Crystal & Symmetry & Case & Theory & Remark & Result \\
\hline
Sc6Zr3SO2 & C2/m & - & GGA-PBEsol & - & ΔEf -1.3 eV per atom \\
AgSn4P6O24 & P-1 & for T = 300 K & r²SCAN & - & cubic anharmonic force as a percentage of the harmonic force at classical thermal displacements 14 \\
Ni4Ta5As4 & I4/m & - & r²SCAN & - & 16 component of the elastic stiffness tensor in Voigt notation -1.2 GPa \\
CaIn3Sn & Cmcm & - & r²SCAN & - & imaginary part of the interband dielectric function at 0.5 eV 118; imaginary part of the interband dielectric function at 0.75 eV 71; imaginary part of the interband dielectric function at 1 eV 59; imaginary part of the interband dielectric function at 1.25 eV 40; imaginary part of the interband dielectric function at 1.5 eV 36; imaginary part of the interband dielectric function at 2 eV 29 \\
KSn4(PO4)3 & R3c & - & r²SCAN & - & max. phonon frequency 1115 cm-1; ωLO,max at Γ 1115 cm-1; phonon band centre 421 cm-1; Debye temperature θD from the average phonon frequency 808 K; width of the largest phonon bandgap 349 cm-1; E_ZPE 78.3 meV atom⁻¹ \\
dibismuth tritelluride & P-3m1 & temperature: 600, bands: hse06, doping: 19 & r2SCAN's bands fitted to HSE06's (with spin-orbit coupling) & - & band gap (+) or band overlap (−) of the band structure used, in HSE06 with SOC 0.12 eV \\
Cu2BaGe2O7 & Pnma & (001) slab, terminated by 2 O over 2 Cu, from the bulk band edges & r²SCAN & - & VBM depth below vacuum 6.0 eV \\
La2Si2O7 & C2/m & interstitial O & r2SCAN with HSE06 band edges & - & (+2/+1) charge transition level below the CBM 6.18 eV; (+1/0) charge transition level above the VBM 0.89 eV; (+1/0) charge transition level below the CBM 5.33 eV; (0/-1) charge transition level above the VBM 2.79 eV; (0/-1) charge transition level below the CBM 3.43 eV \\
monoclinic zirconium(IV) oxide & - & C_O & PBE0 & C_O(+6) may not be converged; the host may rearrange around C_O(+4) & (+6/+4) charge transition level above the VBM 2.84 eV \\
Zn2Pd2Ca & I4/mmm & - & HSE & - & lowest zone-center optical phonon frequency (negative if imaginary) 76.40 cm-1 \\
TaRh2Co & Ama2 & - & r²SCAN & doubtful: the cells may be in different spin or electronic states, so their differences needn't come from the stated change & mean atomic volume 14 Å^3/atom \\
NiV6As & Pm-3 & - & r²SCAN & - & Fermi-level density of states 0.83 per eV per atom \\
HfSc4N5 & I4/m & V_N^{×}, N-rich & r²SCAN & - & formation energy 4.5 eV \\
Al5C3N & P6_3mc & p-type carriers & HSE06 + spin-orbit coupling & - & thermopower at 300 K for a doping level of 1e+18 cm⁻³ 668 uV/K; thermopower at 300 K for a doping level of 1e+19 cm⁻³ 470 uV/K; thermopower at 300 K for a doping level of 1e+20 cm⁻³ 270 uV/K; thermopower at 300 K for a doping level of 1e+21 cm⁻³ 73 uV/K \\
pyrargyrite silver orthothioantimonite & - & - & r2SCAN + spin-orbit coupling & - & intrinsic charge-carrier density (ni, 600 K) 1e+15 cm⁻³; intrinsic charge-carrier density (ni, 900 K) 7.9e+16 cm⁻³ \\
AlIn4N2As3 & R3m & - & r²SCAN & - & density of electronic states g(E) within roughly 0.2 eV on either side of the Fermi level 0.115 states/eV per atom \\
Y4PNS2 & P2/m & - & r²SCAN & - & nearest-neighbour bond length d(Y–N) 2.52 Å; nearest-neighbour bond length d(Y–P) 2.69 Å; nearest-neighbour bond length d(Y–S) 2.75 Å \\
Ba3TeSe2 & P-3m1 & - & r2SCAN+rVV10 & without LO-TO splitting & highest-frequency Γ mode without LO–TO splitting 152 cm-1 \\
C7H4IN & P2_1/c & - & r2SCAN+rVV10 & - & b-axis electron effective mass 2.4 m_e; effective mass mn* for electrons 8° away from the a axis 16 m_e \\
V2Bi3TlO10 & P1 & - & r²SCAN & - & mean atomic volume 16 Å^3/atom \\
monoclinic aluminum orthoniobate & - & -0.8% axial strain in the [010] direction & PET-OMat-S (machine-learned potential) & - & ΔE vs. the undeformed cell 0.696 meV atom⁻¹; uniaxial stress (tension positive) -2.201 GPa \\
Cu4IrZr5 & P4/mmm & - & r²SCAN & - & mean Bader charge on zirconium atoms 1.37 e; mean Bader charge on iridium atoms -1.88 e; mean Bader charge on copper atoms -1.24 e \\
Pd2MgCa2 & Immm & - & r²SCAN & - & Ca root mean square displacement (1D RMSD) at 298 K 0.106 Å; Mg root mean square displacement (1D RMSD) at 298 K 0.109 Å; Pd root mean square displacement (1D RMSD) at 298 K 0.108 Å \\
Nb5Ge3 & I4/mcm & - & r²SCAN & - & CIE 1976 lightness 78; color coordinate a* 1; CIE b* 3; CIE 1976 a,b chroma 3 \\